First-principles data

compound, symmetry, case, functional, result
BaGa₂Sn₆, P4/mmm, -, DFT (r2SCAN), plasma frequency 5.24 eV; rms Fermi velocity 8.07 ×10⁵ m/s; resistivity times mean free path 15.5 ×10⁻¹⁶ Ω m²; lowest plasma frequency 4.43 eV; highest plasma frequency 5.60 eV; resistivity times mean free path along best axis 14.3 ×10⁻¹⁶ Ω m²
La₂Pt₂O₅, P4₂/m, temperature: 600 K, DFT (r2SCAN), median free path (heat carriers) 24 nm; median speed (heat carriers) 2.4 km/s; median lifetime (heat carriers) 9.3 ps
tetragonal CaO₂(001)/tetragonal RbN₃(001), -, -, r2SCAN+rVV10, work of separation 0.283 J/m²; shortest distance across 2.58 Å; interface dipole 0.000517 eV
ordered LiMg₀.₅Zn₀.₅F₃, R3, -, r2SCAN + spin-orbit coupling, valence spin splitting 2 meV; conduction spin splitting 0.00 meV